Calculated properties

SnTe5Y5 (C2/m), Ca at an interstitial site by r²SCAN+rVV10 -> binding energy of an extra calcium atom to the host lattice 1.82 eV, insertion voltage for a single Ca atom 0.91 V, volume occupied by a single inserted Ca atom 6.4 Å^3, change in the cell's net magnetic moment due to a single calcium interstitial 0.00 Bohr magnetons